DFT results

PBEsol+DMFT predicts that potassium zirconium ruthenium oxide (K2ZrRuO6) (space group Amm2) has a maximum dynamically screened moment of a d shell in the paramagnetic state of 0.418 μB, a max. instantaneous d moment of 1.716 μB and a quasi-particle mass in units of the bare band mass of 1.438.
r2SCAN+rVV10 gives La3AgGeTe7 (space group P63) an average partial charge on silver by Bader partitioning of 0.00 e, an average partial charge on lanthanum by Bader partitioning of 1.74 e, an average partial charge on germanium by Bader partitioning of 0.44 e and an average partial charge on tellurium by Bader partitioning of -0.81 e.